{"formula": "CuNi2O3", "sg": "#63", "xc": "DFT-r2SCAN", "crystallographic density Dx [g/cm3]": 6.78, "decomposition energy ΔEd (compound minus competing phases) [meV per atom]": 24, "atomisation energy per atom [eV per atom]": 4.63}
{"formula": "LiAs5O12", "sg": "P21/m", "xc": "r2SCANh", "crystallographic density Dx [g/cm3]": 4.91, "decomposition energy ΔEd (compound minus competing phases) [meV per atom]": 39}